Simulation summary

* Nb3Os2CuSn3 [Imm2, #44]: DFT-r2SCAN unit-cell volume (18 atoms) 353.7 Å³
* NiGe [P213, #198]: DFT-PBE unit-cell volume 106.1 Å³, number of formula units Z 4
* TaNbMo2Al12 [Pmmm, #47]: PET-OMat-S (machine-learned potential) unit-cell volume 249.2 Å³, number of formula units Z 1
* Ca2Ta2O7 [C2, #5]: B3LYP unit-cell volume (308 atoms) 4075 Å³
* CoMnV2O7 [C2, #5]: DFT (LDA) unit-cell volume 237.9 Å³, number of atoms in the cell 22, volume per atom 10.81 Å³
* crocoite (PbCrO4): revTPSS unit-cell volume (Z = 4) 354.2 Å³, volume per atom 14.76 Å³
* AuAgCd2 [Pmm2, #25]: DFT-PBEsol unit-cell volume 72.62 Å³, number of formula units Z 1
* KSr2ScSe4 [P2/c]: DFT-r2SCAN unit-cell volume (16 atoms) 456.0 Å³